Computed values

* Ca2AgY [P4mm]: PET-OMAD-S (machine-learned potential) cell volume 122.8 Å³, number of atoms in the cell 4, volume per atom 30.71 Å³
* tetragonal Ta2O5 (tantalum(V) oxide) [I4/mmm, no. 139]: PBE cell volume 263.1 Å³, number of formula units Z 2
* CuPt-ordered GaAlAs2 [R3m]: r2SCAN+rVV10 cell volume (hexagonal axes) 271.6 Å³, number of atoms in the cell 12
* ZnGa2Te4 [Aem2]: PET-OMat-S (machine-learned potential) cell volume 889.2 Å³, number of formula units Z 4
* β-NaFeO2-type magnesium tin nitride: r2SCAN cell volume 222.7 Å³, number of formula units Z 4
* monoclinic CsKAuP [P2_1/m, no. 11]: r2SCAN cell volume 254.2 Å³, number of atoms in the cell 8
* monoclinic HgZn4Se4Te [Cm, no. 8]: r2SCAN cell volume 498.1 Å³, number of formula units Z 2
* monoclinic Sr6P2NSe [P2_1/c, no. 14]: r2SCAN+rVV10 cell volume 582.2 Å³, number of atoms in the cell 20
* monoclinic Sn2GeC2Si7 [Cm, no. 8]: PBE cell volume 463.8 Å³, number of formula units Z 2, volume per atom 19.33 Å³
* hexagonal HfLi2 [P6/mmm, no. 191]: PET-MAD-S 1.6 (machine-learned potential) cell volume 55.76 Å³, number of atoms in the cell 3
* Pd2S3 [R-3]: MS-PBEl cell volume (hexagonal axes) 563.7 Å³, number of formula units Z 6, volume per atom 18.79 Å³
* monoclinic LaTiTaNbO8 [P2, no. 3]: r2SCAN cell volume (Z = 1) 152.5 Å³, volume per atom 12.71 Å³